First-principles data

## Hf₄Pt₂In₅ (space group P2/m, #10)
PET-OMAD-S (machine-learned potential) results
unit cell volume (Z = 1): 225.7 Å³

## Sc₆MnGa₅ (space group Immm, #71)
SevenNet-l3i5 (machine-learned potential) results
volume of the conventional unit cell (Z = 2): 446.7 Å³

## AlInN2 (space group Pmma)
rev-vdW-DF2 results
unit cell volume: 135.7 Å³
number of formula units Z: 2

## Pb2SiGe3 (space group P3m1)
r2SCAN+rVV10 results
conventional cell volume: 335.4 Å³
number of atoms in the cell: 12
volume per atom: 27.95 Å³

## Y2ZnNi3 (space group R-3m)
rVV10 results
unit cell volume (hexagonal axes, Z = 3): 298.5 Å³
volume per atom: 16.58 Å³

## Co₂PtCuAl₂ (space group P4̄m2, #115)
PBEsol results
cell volume V: 90.71 Å³
number of formula units Z: 1

## Zn₄La₂C₂AsP (space group P4mm, #99)
PBE results
unit-cell volume: 189.6 Å³
number of formula units Z: 1

## Na₅AgGe₂S₇ (space group C2/c, #15)
r2SCAN results
unit cell volume (60 atoms): 1337 Å³
volume per atom: 22.28 Å³

## chalcopyrite ZnGeAs₂
HSE06 results
conventional cell volume (Z = 4): 364.4 Å³

## Sc₅Mg₅Ag₂ (space group C2/m, #12)
r2SCAN results
conventional cell volume (Z = 2): 539.0 Å³

## Ba₅Al₉ (space group R3̄m, #166)
r2SCAN results
unit-cell volume (hexagonal axes): 1174 Å³
number of atoms in the cell: 42
volume per atom: 27.96 Å³

## Nd3Lu4Mg13 (space group P4mm)
r2SCAN results
unit cell volume: 514.0 Å³
number of atoms in the cell: 20

## Ir2CuAl6 (space group P-3m1)
optB88-vdW results
cell volume V: 152.6 Å³
number of atoms in the cell: 9

## GeSb₂Te₄ (space group I4̄m2, #119)
PBEsol results
cell volume: 430.0 Å³
number of atoms in the cell: 14

## ordered Ca₂AuAs₀.₅P₀.₅ (space group P2/m, #10)
HISS results
conventional cell volume: 223.7 Å³
number of atoms in the cell: 8
volume per atom: 27.97 Å³

## YAlSi (space group Cmcm, #63)
PET-OMat-S (machine-learned potential) results
unit-cell volume: 262.7 Å³
number of atoms in the cell: 12

## Pt₄Sn (space group Imma, #74)
PBEsol results
unit-cell volume: 324.7 Å³
number of formula units Z: 4

## K₂HF (space group P4/mmm, #123)
r2SCAN results
unit-cell volume (Z = 1): 80.64 Å³
volume per atom: 20.16 Å³

## CrNi₃Pt (space group C2/m, #12)
r2SCAN results
unit cell volume: 242.4 Å³
number of atoms in the cell: 20
volume per atom: 12.12 Å³

## PbSbAsO₆ (space group P312, #149)
PET-OMAD-S (machine-learned potential) results
unit cell volume (9 atoms): 124.7 Å³

## NaLaTi2O6 (space group P4/mmm)
PBEsol results
volume of the conventional unit cell (10 atoms): 115.6 Å³

## Y5AlS4 (space group I4/m)
r2SCAN results
unit cell volume (Z = 2): 448.8 Å³
volume per atom: 22.44 Å³

## Cs₂KAuF₆ (space group Fm3̄m, #225)
HSEsol results
unit cell volume (Z = 4): 778.9 Å³

## Pd6ScO8 (space group Fm-3m)
r2SCAN results
volume of the unit cell (60 atoms): 850.8 Å³